First-principles data

compound	space group	theory	result
Ba2Sc2MnO6	I4/mmm	PET-OMat-S (machine-learned potential)	unit cell volume (Z = 2) 341.3 Å³
W3Mo3Ru2	P-4m2	PET-OMat-S (machine-learned potential)	conventional cell volume 124.4 Å³; number of atoms in the cell 8
Mg14CdAl	No. 187	r2SCAN	cell volume V 349.0 Å³; number of formula units Z 1
delta-AuSn	No. 194	revTPSS	unit cell volume (4 atoms) 89.81 Å³